Simulation summary

r2SCAN+rVV10 run on Ca2N/α-In2Se3 monolayer (octahedral In down) contact (remark: the sheet didn't stay whole) finished: work of adhesion W_adh for rigid separation = 2.56 J/m2, interlayer distance = 2.45 Å, contact work function = 3.60 eV, sheet-induced vacuum level shift = 1.64 eV
r2SCAN+rVV10 run on monolayer ZrSe3 on Pd(100) (remark: the sheet didn't stay whole) finished: work of adhesion W_adh for rigid separation = 2.00 J/m2, interlayer distance = 2.24 Å, contact work function = 5.15 eV, sheet-induced vacuum level shift = -0.148 eV
r2SCAN+rVV10 run on Sb(0001)/SnSe monolayer contact finished: work of adhesion W_adh for rigid separation = 0.364 J/m2, interlayer distance = 3.19 Å, contact work function = 4.16 eV, sheet-induced vacuum level shift = -0.0114 eV
r2SCAN+rVV10 run on Tl(10-10)/MoSSe monolayer (S side down) contact finished: work of adhesion W_adh for rigid separation = 0.468 J/m2, interlayer distance = 2.90 Å, contact work function = 3.65 eV, sheet-induced vacuum level shift = 0.252 eV
r2SCAN+rVV10 run on W(100)/ZrS3 monolayer contact (remark: the sheet didn't stay whole) finished: work of adhesion W_adh for rigid separation = 6.41 J/m2, interlayer distance = 1.80 Å, contact work function = 4.22 eV, sheet-induced vacuum level shift = 0.400 eV
r2SCAN+rVV10 run on 1T-TaS2/BiOI monolayer contact finished: work of adhesion W_adh for rigid separation = 0.251 J/m2, interlayer distance = 3.41 Å, contact work function = 5.20 eV
r2SCAN+rVV10 run on Ti2CCl2/BiOCl monolayer contact finished: work of adhesion W_adh for rigid separation = 0.228 J/m2, interlayer distance = 3.165 Å, contact work function = 4.605 eV, sheet-induced vacuum level shift = 0.056 eV
r2SCAN+rVV10 run on NbN(100)/PbI2 monolayer contact (remark: the sheet didn't stay whole) finished: work of adhesion W_adh for rigid separation = 0.791 J/m2, interlayer distance = 3.10 Å, contact work function = 3.25 eV, sheet-induced vacuum level shift = 0.944 eV
r2SCAN+rVV10 run on NbS2/BiOCl monolayer contact finished: work of adhesion W_adh for rigid separation = 0.231 J/m2, interlayer distance = 3.218 Å, contact work function = 6.280 eV, sheet-induced vacuum level shift = -0.071 eV
r2SCAN+rVV10 run on Fe(110)/WSe2 monolayer contact finished: work of adhesion W_adh for rigid separation = 1.168 J/m2, interlayer distance = 2.362 Å, contact work function = 4.920 eV, sheet-induced vacuum level shift = -0.672 eV
r2SCAN+rVV10 run on monolayer GeSe on Pt3Sn(111) (remark: the sheet didn't stay whole) finished: work of adhesion W_adh for rigid separation = 1.924 J/m2, interlayer distance = 2.588 Å, contact work function = 5.245 eV, sheet-induced vacuum level shift = -0.464 eV
r2SCAN+rVV10 run on monolayer MoSSe (Se side down) on Sc(0001) finished: work of adhesion W_adh for rigid separation = 2.289 J/m2, interlayer distance = 2.017 Å, contact work function = 3.861 eV, sheet-induced vacuum level shift = 1.143 eV
r2SCAN+rVV10 run on Sn(100)/HfSe2 monolayer contact finished: work of adhesion W_adh for rigid separation = 0.391 J/m2, interlayer distance = 3.281 Å, contact work function = 4.221 eV, sheet-induced vacuum level shift = 0.731 eV
r2SCAN+rVV10 run on monolayer PtTe2 on Nb2CS2 finished: work of adhesion W_adh for rigid separation = 0.345 J/m2, interlayer distance = 3.285 Å, contact work function = 5.823 eV, sheet-induced vacuum level shift = -0.916 eV
r2SCAN+rVV10 run on monolayer ZrS3 on 1T-TaSe2 finished: work of adhesion W_adh for rigid separation = 0.276 J/m2, interlayer distance = 3.372 Å, contact work function = 4.827 eV
r2SCAN+rVV10 run on Rh(111)/α-In2Se3 monolayer (tetrahedral In down) contact finished: work of adhesion W_adh for rigid separation = 1.215 J/m2, interlayer distance = 2.235 Å, contact work function = 5.229 eV, sheet-induced vacuum level shift = 0.639 eV
r2SCAN+rVV10 run on monolayer MoSi2N4 on Pt(110) finished: work of adhesion W_adh for rigid separation = 0.747 J/m2, interlayer distance = 2.38 Å, contact work function = 5.36 eV, sheet-induced vacuum level shift = -1.43 eV
r2SCAN+rVV10 run on RhTe2/SnO monolayer contact finished: work of adhesion W_adh for rigid separation = 0.347 J/m2, interlayer distance = 3.137 Å, contact work function = 5.201 eV, sheet-induced vacuum level shift = -0.842 eV
r2SCAN+rVV10 run on WSi2(110)/ZrSe3 monolayer contact (remark: the sheet didn't stay whole) finished: work of adhesion W_adh for rigid separation = 1.609 J/m2, interlayer distance = 2.725 Å, contact work function = 4.272 eV, sheet-induced vacuum level shift = 0.624 eV
r2SCAN+rVV10 run on monolayer WS2 on Bi(0001) finished: work of adhesion W_adh for rigid separation = 0.282 J/m2, interlayer distance = 3.306 Å, contact work function = 4.219 eV, sheet-induced vacuum level shift = -0.031 eV
r2SCAN+rVV10 run on monolayer PdSe2 on Rh(111) (remark: the sheet didn't stay whole) finished: work of adhesion W_adh for rigid separation = 2.663 J/m2, interlayer distance = 2.046 Å, contact work function = 5.212 eV, sheet-induced vacuum level shift = 0.078 eV
r2SCAN+rVV10 run on graphite/SnS2 monolayer contact finished: work of adhesion W_adh for rigid separation = 0.296 J/m2, interlayer distance = 3.40 Å, contact work function = 4.41 eV, sheet-induced vacuum level shift = 0.783 eV
r2SCAN+rVV10 run on Bi(0001)/phosphorene monolayer contact finished: work of adhesion W_adh for rigid separation = 0.355 J/m2, interlayer distance = 3.243 Å, contact work function = 4.134 eV, sheet-induced vacuum level shift = 0.369 eV
r2SCAN+rVV10 run on Y(10-10)/ZrS2 monolayer contact finished: work of adhesion W_adh for rigid separation = 2.991 J/m2, interlayer distance = 1.616 Å, contact work function = 3.495 eV, sheet-induced vacuum level shift = 1.819 eV
r2SCAN+rVV10 run on Al(100)/MoS2 monolayer contact finished: work of adhesion W_adh for rigid separation = 0.480 J/m2, interlayer distance = 2.72 Å, contact work function = 4.40 eV, sheet-induced vacuum level shift = 0.319 eV
r2SCAN+rVV10 run on Ni(100)/BiOCl monolayer contact finished: work of adhesion W_adh for rigid separation = 0.666 J/m2, interlayer distance = 2.101 Å, contact work function = 5.083 eV, sheet-induced vacuum level shift = -0.782 eV
r2SCAN+rVV10 run on W(111)/HfSe2 monolayer contact finished: work of adhesion W_adh for rigid separation = 1.65 J/m2, interlayer distance = 1.96 Å, contact work function = 4.20 eV
r2SCAN+rVV10 run on 1T-TaSe2/arsenene monolayer contact finished: work of adhesion W_adh for rigid separation = 0.288 J/m2, interlayer distance = 3.28 Å, contact work function = 4.84 eV
r2SCAN+rVV10 run on TiN(100)/BiOBr monolayer contact finished: work of adhesion W_adh for rigid separation = 0.556 J/m2, interlayer distance = 3.067 Å, contact work function = 2.807 eV, sheet-induced vacuum level shift = 1.302 eV
r2SCAN+rVV10 run on Fe(110)/WS2 monolayer contact finished: work of adhesion W_adh for rigid separation = 1.33 J/m2, interlayer distance = 2.19 Å, contact work function = 4.98 eV, sheet-induced vacuum level shift = -0.396 eV
r2SCAN+rVV10 run on W(100)/α-In2Se3 monolayer (octahedral In down) contact (remark: the sheet didn't stay whole) finished: work of adhesion W_adh for rigid separation = 5.323 J/m2, interlayer distance = 1.792 Å, contact work function = 4.221 eV, sheet-induced vacuum level shift = 0.613 eV
r2SCAN+rVV10 run on In(101)/WS2 monolayer contact finished: work of adhesion W_adh for rigid separation = 0.402 J/m2, interlayer distance = 3.26 Å, contact work function = 3.92 eV, sheet-induced vacuum level shift = 0.238 eV